1. (010)-oriented Sr<sub>2</sub>Ag<sub>2</sub>In surface (#15), 12.2 Å thin film: MS-B86bl WF 2.75 eV